DFT results

At the r2SCAN level, amorphous Zr45Si29Ti20Mo6 (remark: a learned potential made the glass; this method failed its lab check) shows a total thermal conductivity at 600 K of 8.11 W/m-K.
At the r2SCAN level, Ti₀.₆₃W₀.₂₃B₀.₁₄ glass (remark: a learned potential made the glass; some cells are partly ordered; this method failed its lab check) shows a total thermal conductivity at 600 K of 9.09 W/m-K.
According to r2SCAN, amorphous Zr80Ti20 (remark: a learned potential made the glass; this method failed its lab check) has a total thermal conductivity at 100 K of 2.15 W/m-K, a total thermal conductivity at 150 K of 3.04 W/m-K, a total thermal conductivity at 200 K of 3.90 W/m-K, a total thermal conductivity at 250 K of 4.76 W/m-K, a total thermal conductivity at 400 K of 7.33 W/m-K and a total thermal conductivity at 500 K of 9.07 W/m-K.
At the r2SCAN level, Mo₀.₅₉Ta₀.₄₁ glass (remark: a learned potential made the glass; this method failed its lab check) shows a total thermal conductivity at 100 K of 2.59 W/m-K, a total thermal conductivity at 150 K of 3.70 W/m-K, a total thermal conductivity at 200 K of 4.77 W/m-K, a total thermal conductivity at 250 K of 5.83 W/m-K, a total thermal conductivity at 400 K of 8.99 W/m-K and a total thermal conductivity at 500 K of 11.1 W/m-K.